First-principles data

crystal; symmetry; case; experiment; method; remark; result
Chevrel-phase SnMo6S8; -; -; -; r2SCAN meta-GGA; -; E_f -0.76 eV atom⁻¹
Cr1 O8 Ta2 Zn2; P-1, No. 2; -; -; r2SCAN+U; -; "2p orbital population per O atom (occupied states) 5.0; O 2p-band center vs. VBM (occupied states) -5.34 eV"
A15 V3Ni; -; Pb_V, 1 in 24; -; N12; -; DOS within ~0.4 eV of E_F 1.307 states/eV per atom
Ge1 Pd5; C2/m, No. 12; -; -; PBEsol+DMFT at 600 K with a fixed double counting, paramagnetic; -; "paramagnetic DMFT band gap 0.0 eV; DMFT mass enhancement 1/Z 1.06; Sommerfeld constant per formula unit calculated within DMFT 6.0 mJ/(mol K²); largest equal-time local moment along one axis in DMFT 0.69 μB; largest long-time local moment (z component, paramagnetic DMFT) 0.02 μB"
YTOS; I4/mmm, No. 139; (101)-oriented surface, 3.7 Å film; bulk Y2Ti2O5S2 (I4/mmm): band gap = 1.9 eV; HISS; -; calculated smallest direct gap 3.313 eV
BaAuInO4; C2/c; -; -; r2SCAN meta-GGA; -; "volumetric mass density 7.60 g cm⁻³; E_hull (compound itself excluded from the hull) 69 meV per atom; E_coh 4.37 eV atom⁻¹"
P63/mmc Zr(0001) on P63/mmc BN(0001); -; -; -; r2SCAN+rVV10 with HSE06 band edges; this method failed a lab check: a barrier's change between two metals on one substrate; "n-type Schottky barrier height 1.96 eV; p-type Schottky barrier height 3.56 eV"
Cu1 La1 Si3 Sr1; Fmmm, No. 69; -; -; r2SCAN meta-GGA; -; "5d orbital population per La atom (occupied states) 2.3; E_F-referenced center of mass of the occupied La 5d partial DOS -2.37 eV; 4f orbital population per La atom (occupied states) 0.2; E_F-referenced center of mass of the occupied La 4f partial DOS -1.96 eV; 3d orbital population per Cu atom (occupied states) 9.7; E_F-referenced center of mass of the occupied Cu 3d partial DOS -3.62 eV"
Zn2SnO4; P4122; N on O's site, site 8d at 0.26 0.48 0.99; -; r2SCAN with HSE06 band edges; -; "(+1/0) donor level above the valence band 0.67 eV; (+1/0) donor level below the conduction band 2.59 eV; (0/−1) acceptor level above the valence band 1.98 eV; (0/−1) acceptor level below the conduction band 1.28 eV"
crystalline AgTa on amorphous Al2O3 with 4.5 O/nm² between them; -; -; -; r2SCAN meta-GGA; "a learned potential made the glass; this method failed its lab check"; effective metal work function 4.267 eV
Al6 Cu1 Ru2; P-3m1, No. 164; -; -; rVV10; -; calculated bandgap energy 0.00 eV
cubic Y2O3; Ia-3; -; band gap = 5.6 eV (approximate value); r2SCAN + spin-orbit coupling; -; r2SCAN+SOC band gap 4.67 eV
Mg1 O6 Si2 V1; C2/c, No. 15; -; -; r2SCAN+U shifted to the HSE06 gap; -; "direct absorption edge (α = 1 μm⁻¹) 4.17 eV; calculated absorption edge offset above E_g 0.62 eV; direct absorption edge (α = 10 μm⁻¹) 7.48 eV; absorption coefficient at 589 nm from direct transitions 0.00 per μm; theoretical maximum power conversion efficiency of a 0.5 μm thick solar cell from direct absorption 0.1 %"
Mo1 S6 Sn1 V1; P3m1, No. 156; at 2 GPa; -; r2SCAN+rVV10; -; mean atomic volume 18.6 A^3/atom
Pd5SnBi; P4/mmm; -; -; r2SCAN meta-GGA; -; "plasma frequency 4.40 eV; r.m.s. Fermi speed 6.85 ×10⁵ m/s; λ × ρ_0 18.0 ×10⁻¹⁶ Ω m²; smallest principal plasma frequency 4.04 eV; ħω_p (max) 5.06 eV; product of resistivity and electron mean free path along the most favourable axis 14.4 ×10⁻¹⁶ Ω m²"
Ga3 Ir2 Ni1 Ti3; P-62m, No. 189; -; -; r2SCAN meta-GGA; metallic, and in good metals electrons carry most of the heat; "Pugh ratio (K/G) 1.95; longitudinal speed of sound 5.60 km/s; sound velocity v_T (shear mode) 3.09 km/s; average sound velocity 3.44 km/s; Debye temperature 420 K; κ_min 1.1 W/mK"